DFT results

[DFT-PBEsol] MgY3O (space group Pm-3m): lowest optical phonon at the zone centre (negative if imaginary) = 128.7 cm⁻¹, mean linear thermal expansion coefficient at 300 K = 11.12 10⁻⁶/K, mean Grüneisen parameter at 300 K = 1.373, heat capacity at constant pressure at 300 K = 119.15 J/(mol K), entropy at 298.15 K = 158.80 J/(mol K)
[DFT-r2SCAN] BeO (beryllia) (space group No. 176): lowest optical phonon at the zone centre (negative if imaginary) = 244.8 cm⁻¹, mean linear thermal expansion coefficient at 300 K = 3.926 10⁻⁶/K, mean Grüneisen parameter at 300 K = 0.766, heat capacity at constant pressure at 300 K = 26.76 J/(mol K), entropy at 298.15 K = 16.536 J/(mol K) [measured: BeO (P63mc): linear thermal expansion coefficient 7.6 10⁻⁶/K (ceramic, 298 to 423 K), Grüneisen parameter 1.27, heat capacity 25.76 J/(mol K) (300 K); BeO (alpha, P63mc): standard entropy 13.77 J/(mol K) (298.15 K)]
[PET-OMAD-S (machine-learned potential)] ordered In0.4Al0.6Sb (space group No. 119): lowest optical phonon at the zone centre (negative if imaginary) = 38.29 cm⁻¹, mean linear thermal expansion coefficient at 300 K = -0.489 10⁻⁶/K, mean Grüneisen parameter at 300 K = -0.054, heat capacity at constant pressure at 300 K = 46.76 J/(mol K), entropy at 298.15 K = 77.10 J/(mol K)
[DFT-PBEsol] Sr2AlNbO6 (space group I4/m): lowest optical phonon at the zone centre (negative if imaginary) = 17.56 cm⁻¹, mean linear thermal expansion coefficient at 300 K = 9.011 10⁻⁶/K, mean Grüneisen parameter at 300 K = 1.770, heat capacity at constant pressure at 300 K = 196.7 J/(mol K), entropy at 298.15 K = 200.2 J/(mol K) [measured: SrAl0.5Nb0.5O3 (alloy, cubic perovskite): linear thermal expansion coefficient 8.5 10⁻⁶/K (300 K)]
[PET-OMAD-S (machine-learned potential)] Cd2SnS3 (space group No. 164): lowest optical phonon at the zone centre (negative if imaginary) = 66.46 cm⁻¹, mean linear thermal expansion coefficient at 300 K = 23.21 10⁻⁶/K, thermal expansion coefficient across the c axis at 300 K = 12.30 10⁻⁶/K, thermal expansion coefficient along the c axis at 300 K = 45.05 10⁻⁶/K, mean Grüneisen parameter at 300 K = 2.564, heat capacity at constant pressure at 300 K = 151.56 J/(mol K)
[PET-OMAD-S (machine-learned potential)] Sr3SeTe2 (space group No. 164): lowest optical phonon at the zone centre (negative if imaginary) = 66.12 cm⁻¹, mean linear thermal expansion coefficient at 300 K = 14.34 10⁻⁶/K, thermal expansion coefficient across the c axis at 300 K = 15.15 10⁻⁶/K, thermal expansion coefficient along the c axis at 300 K = 12.72 10⁻⁶/K, mean Grüneisen parameter at 300 K = 1.323, heat capacity at constant pressure at 300 K = 148.98 J/(mol K)
[PET-OMAD-S (machine-learned potential)] AlVO4 (space group Cmcm): lowest optical phonon at the zone centre (negative if imaginary) = 191.6 cm⁻¹, mean linear thermal expansion coefficient at 300 K = 6.089 10⁻⁶/K, mean Grüneisen parameter at 300 K = 0.729, heat capacity at constant pressure at 300 K = 103.26 J/(mol K), entropy at 298.15 K = 84.36 J/(mol K)
[DFT-PBEsol] InAl2P2Sb (space group No. 8): lowest optical phonon at the zone centre (negative if imaginary) = 64.43 cm⁻¹, mean linear thermal expansion coefficient at 300 K = 3.319 10⁻⁶/K, mean Grüneisen parameter at 300 K = 0.454, heat capacity at constant pressure at 300 K = 132.48 J/(mol K), entropy at 298.15 K = 176.04 J/(mol K)
[PET-OMAD-S (machine-learned potential)] MoRh2Al (space group No. 123): lowest optical phonon at the zone centre (negative if imaginary) = 140.5 cm⁻¹, mean linear thermal expansion coefficient at 300 K = 9.038 10⁻⁶/K, mean Grüneisen parameter at 300 K = 2.266, heat capacity at constant pressure at 300 K = 92.96 J/(mol K), entropy at 298.15 K = 114.16 J/(mol K)
[PET-OMAD-S (machine-learned potential)] ordered InP0.5As0.25Sb0.25 (space group No. 82): lowest optical phonon at the zone centre (negative if imaginary) = 51.37 cm⁻¹, mean linear thermal expansion coefficient at 300 K = 5.409 10⁻⁶/K, mean Grüneisen parameter at 300 K = 0.630, heat capacity at constant pressure at 300 K = 46.86 J/(mol K), entropy at 298.15 K = 74.04 J/(mol K)
[DFT-r2SCAN] Sc7In (space group No. 225): lowest optical phonon at the zone centre (negative if imaginary) = 83.18 cm⁻¹, mean linear thermal expansion coefficient at 300 K = 10.02 10⁻⁶/K, mean Grüneisen parameter at 300 K = 1.037, heat capacity at constant pressure at 300 K = 200.00 J/(mol K), entropy at 298.15 K = 290.96 J/(mol K)
[DFT-PBEsol] ScYN2 (space group P-3m1): lowest optical phonon at the zone centre (negative if imaginary) = 92.69 cm⁻¹, mean linear thermal expansion coefficient at 300 K = 8.787 10⁻⁶/K, mean Grüneisen parameter at 300 K = 1.883, heat capacity at constant pressure at 300 K = 81.64 J/(mol K), entropy at 298.15 K = 77.64 J/(mol K)
[DFT-r2SCAN] MgCu2Ga (space group No. 225): lowest optical phonon at the zone centre (negative if imaginary) = 114.8 cm⁻¹, mean linear thermal expansion coefficient at 300 K = 21.51 10⁻⁶/K, mean Grüneisen parameter at 300 K = 2.359, heat capacity at constant pressure at 300 K = 98.60 J/(mol K), entropy at 298.15 K = 141.32 J/(mol K)
[DFT-r2SCAN] Si7Sn (space group I-42m): lowest optical phonon at the zone centre (negative if imaginary) = 117.4 cm⁻¹, mean linear thermal expansion coefficient at 300 K = 2.989 10⁻⁶/K, mean Grüneisen parameter at 300 K = 0.501, heat capacity at constant pressure at 300 K = 163.84 J/(mol K), entropy at 298.15 K = 173.04 J/(mol K)
[PET-OMAD-S (machine-learned potential)] MgCdSeTe (space group I212121): lowest optical phonon at the zone centre (negative if imaginary) = 40.29 cm⁻¹, mean linear thermal expansion coefficient at 300 K = 2.941 10⁻⁶/K, mean Grüneisen parameter at 300 K = 0.284, heat capacity at constant pressure at 300 K = 95.16 J/(mol K), entropy at 298.15 K = 166.92 J/(mol K)
[DFT-r2SCAN] MgCuP (space group No. 129): lowest optical phonon at the zone centre (negative if imaginary) = 100.0 cm⁻¹, mean linear thermal expansion coefficient at 300 K = 18.84 10⁻⁶/K, thermal expansion coefficient across the c axis at 300 K = 21.35 10⁻⁶/K, thermal expansion coefficient along the c axis at 300 K = 13.82 10⁻⁶/K, mean Grüneisen parameter at 300 K = 2.169, heat capacity at constant pressure at 300 K = 71.22 J/(mol K)
[DFT-PBEsol] Al4P2AsSb (space group P-42m): lowest optical phonon at the zone centre (negative if imaginary) = 81.73 cm⁻¹, mean linear thermal expansion coefficient at 300 K = 3.129 10⁻⁶/K, mean Grüneisen parameter at 300 K = 0.438, heat capacity at constant pressure at 300 K = 173.60 J/(mol K), entropy at 298.15 K = 209.84 J/(mol K)
[DFT-r2SCAN] FeB-type HfB (space group Pnma): lowest optical phonon at the zone centre (negative if imaginary) = 128.8 cm⁻¹, mean linear thermal expansion coefficient at 300 K = 5.755 10⁻⁶/K, mean Grüneisen parameter at 300 K = 1.398, heat capacity at constant pressure at 300 K = 39.86 J/(mol K), entropy at 298.15 K = 43.46 J/(mol K)
[PET-OMAD-S (machine-learned potential)] Cu3TaS2Te2 (space group No. 35): lowest optical phonon at the zone centre (negative if imaginary) = 66.31 cm⁻¹, mean linear thermal expansion coefficient at 300 K = 10.92 10⁻⁶/K, mean Grüneisen parameter at 300 K = 0.730, heat capacity at constant pressure at 300 K = 187.68 J/(mol K), entropy at 298.15 K = 283.84 J/(mol K)
[DFT-PBEsol] ZrTaNb2 (space group No. 225): lowest optical phonon at the zone centre (negative if imaginary) = 110.2 cm⁻¹, mean linear thermal expansion coefficient at 300 K = 8.463 10⁻⁶/K, mean Grüneisen parameter at 300 K = 1.793, heat capacity at constant pressure at 300 K = 102.64 J/(mol K), entropy at 298.15 K = 164.60 J/(mol K)
[PET-OMAD-S (machine-learned potential)] Hf3ZrCN3 (space group No. 221): lowest optical phonon at the zone centre (negative if imaginary) = 149.6 cm⁻¹, mean linear thermal expansion coefficient at 300 K = 6.553 10⁻⁶/K, mean Grüneisen parameter at 300 K = 1.784, heat capacity at constant pressure at 300 K = 156.56 J/(mol K), entropy at 298.15 K = 164.96 J/(mol K)
[DFT-PBEsol] TiPtCuAl (space group F-43m): lowest optical phonon at the zone centre (negative if imaginary) = 95.40 cm⁻¹, mean linear thermal expansion coefficient at 300 K = 12.08 10⁻⁶/K, mean Grüneisen parameter at 300 K = 2.363, heat capacity at constant pressure at 300 K = 95.88 J/(mol K), entropy at 298.15 K = 139.40 J/(mol K)
[DFT-PBEsol] NbCu3 (space group No. 139): lowest optical phonon at the zone centre (negative if imaginary) = 174.0 cm⁻¹, mean linear thermal expansion coefficient at 300 K = 11.24 10⁻⁶/K, mean Grüneisen parameter at 300 K = 2.072, heat capacity at constant pressure at 300 K = 96.96 J/(mol K), entropy at 298.15 K = 134.92 J/(mol K)
[PET-OMAD-S (machine-learned potential)] Ti2MoAl (space group Fm-3m): lowest optical phonon at the zone centre (negative if imaginary) = 177.1 cm⁻¹, mean linear thermal expansion coefficient at 300 K = 8.088 10⁻⁶/K, mean Grüneisen parameter at 300 K = 1.488, heat capacity at constant pressure at 300 K = 90.92 J/(mol K), entropy at 298.15 K = 105.48 J/(mol K)
[DFT-PBEsol] Sc2SiS (space group No. 166): lowest optical phonon at the zone centre (negative if imaginary) = 194.0 cm⁻¹, mean linear thermal expansion coefficient at 300 K = 10.32 10⁻⁶/K, mean Grüneisen parameter at 300 K = 1.374, heat capacity at constant pressure at 300 K = 90.84 J/(mol K), entropy at 298.15 K = 99.24 J/(mol K)
[DFT-PBEsol] Cd2AgAlTe4 (space group No. 121): lowest optical phonon at the zone centre (negative if imaginary) = 32.77 cm⁻¹, mean linear thermal expansion coefficient at 300 K = 5.136 10⁻⁶/K, mean Grüneisen parameter at 300 K = 0.562, heat capacity at constant pressure at 300 K = 192.32 J/(mol K), entropy at 298.15 K = 357.52 J/(mol K)
[PET-OMAD-S (machine-learned potential)] 2H delafossite silver aluminum oxide (AgAlO2): lowest optical phonon at the zone centre (negative if imaginary) = 53.38 cm⁻¹, mean linear thermal expansion coefficient at 300 K = 7.613 10⁻⁶/K, thermal expansion coefficient across the c axis at 300 K = 9.617 10⁻⁶/K, thermal expansion coefficient along the c axis at 300 K = 3.604 10⁻⁶/K, mean Grüneisen parameter at 300 K = 1.322, heat capacity at constant pressure at 300 K = 74.72 J/(mol K)
[PET-OMAD-S (machine-learned potential)] Hf3NbC4 (space group No. 47): lowest optical phonon at the zone centre (negative if imaginary) = 129.7 cm⁻¹, mean linear thermal expansion coefficient at 300 K = 6.217 10⁻⁶/K, mean Grüneisen parameter at 300 K = 1.740, heat capacity at constant pressure at 300 K = 152.48 J/(mol K), entropy at 298.15 K = 157.68 J/(mol K)
[DFT-PBEsol] Nb3Ni (space group Pm-3n): lowest optical phonon at the zone centre (negative if imaginary) = 118.5 cm⁻¹, mean linear thermal expansion coefficient at 300 K = 6.744 10⁻⁶/K, mean Grüneisen parameter at 300 K = 1.571, heat capacity at constant pressure at 300 K = 98.72 J/(mol K), entropy at 298.15 K = 136.68 J/(mol K)
[DFT-r2SCAN] ordered Si0.5Sn0.5 (space group No. 24): lowest optical phonon at the zone centre (negative if imaginary) = 65.77 cm⁻¹, mean linear thermal expansion coefficient at 300 K = 4.293 10⁻⁶/K, mean Grüneisen parameter at 300 K = 0.598, heat capacity at constant pressure at 300 K = 22.34 J/(mol K), entropy at 298.15 K = 30.70 J/(mol K)
[DFT-PBEsol] Hf3TaCN3 (space group No. 221): lowest optical phonon at the zone centre (negative if imaginary) = 131.2 cm⁻¹, mean linear thermal expansion coefficient at 300 K = 6.886 10⁻⁶/K, mean Grüneisen parameter at 300 K = 2.136, heat capacity at constant pressure at 300 K = 159.04 J/(mol K), entropy at 298.15 K = 184.40 J/(mol K)
[DFT-PBEsol] BSi2As (space group No. 122): lowest optical phonon at the zone centre (negative if imaginary) = 142.9 cm⁻¹, mean linear thermal expansion coefficient at 300 K = 3.628 10⁻⁶/K, mean Grüneisen parameter at 300 K = 0.632, heat capacity at constant pressure at 300 K = 74.96 J/(mol K), entropy at 298.15 K = 72.72 J/(mol K)